Calculated properties

## CuZnSn2O6 in R3
TASK results
remark: another spin order may be lower
total magnetic moment: 1.0 μB/formula unit

## KrCl2 in Ibam
r2SCAN+D3 results
total magnetic moment: 0.00 μB/formula unit